r²SCAN+rVV10 run on RuAl(110) [Pm-3m] deposited on RbI(110) [Fm-3m] finished: shortest interatomic distance across the interface = 2.85 Å, interface dipole = 2.09 eV
r²SCAN+rVV10 run on Hf5Si3(0001) [P63/mcm] deposited on CdSe(11-20) [P63mc] finished: shortest interatomic distance across the interface = 2.63 Å, interface dipole = -1.38 eV
r²SCAN+rVV10 run on Pt(110) [Fm-3m] deposited on Bi2In4S9(001) [P21/m] finished: shortest interatomic distance across the interface = 2.28 Å, interface dipole = 0.45 eV
r²SCAN+rVV10 run on Fm-3m Al(100) on P41212 TeO2(100) finished: shortest interatomic distance across the interface = 1.71 Å, interface dipole = 0.43 eV
r²SCAN+rVV10 run on NbP(001) [I41md] deposited on BaNiO3(11-20) [P63/mmc] finished: shortest interatomic distance across the interface = 1.82 Å
r²SCAN+rVV10 run on PrH2(111) [Fm-3m] deposited on KPrTe2(10-11) [R-3m], lattice match 4 finished: shortest interatomic distance across the interface = 2.32 Å, interface dipole = -0.103 eV
r²SCAN+rVV10 run on WN(10-10) [P-6m2] deposited on CuAlO2(01-12) [R-3m] finished: shortest interatomic distance across the interface = 2.00 Å, interface dipole = 0.89 eV
r²SCAN+rVV10 run on I4/mmm SrGa4(101) on P21/c Ba2TiO4(010) finished: shortest interatomic distance across the interface = 2.34 Å, interface dipole = 1.44 eV
r²SCAN+rVV10 run on Fe(110) [Im-3m] deposited on KMgF3(100) [Pm-3m], lattice match 3 finished: shortest interatomic distance across the interface = 2.72 Å, interface dipole = 1.08 eV
r²SCAN+rVV10 run on Cu(110) [Fm-3m] deposited on La2Zr2O7(110) [Fd-3m] finished: shortest interatomic distance across the interface = 1.91 Å, interface dipole = 1.59 eV
r²SCAN+rVV10 run on TmIn3(110) [Pm-3m] deposited on YScO3(001) [Pnma], lattice match 2 finished: shortest interatomic distance across the interface = 2.09 Å, interface dipole = 0.783 eV
r²SCAN+rVV10 run on Cu3Al(100) [Pmmn] deposited on ZrS3(001) [P21/m] finished: shortest interatomic distance across the interface = 2.29 Å, interface dipole = 0.09 eV
r²SCAN+rVV10 run on Cu3TaS4(110) [P-43m] deposited on K2SO4(001) [Pnma] finished: shortest interatomic distance across the interface = 1.94 Å
r²SCAN+rVV10 run on V2B3(111) [Cmcm] deposited on AuSn(0001) [P63/mmc] finished: shortest interatomic distance across the interface = 2.05 Å
r²SCAN+rVV10 run on YAg(111) [Pm-3m] deposited on ZrS2(0001) [P-3m1] finished: shortest interatomic distance across the interface = 2.63 Å, interface dipole = -2.90 eV
r²SCAN+rVV10 run on P-3m1 Ti2O(01-11) on P63mc AlN(11-20), fit 2 finished: shortest interatomic distance across the interface = 1.83 Å, interface dipole = 0.275 eV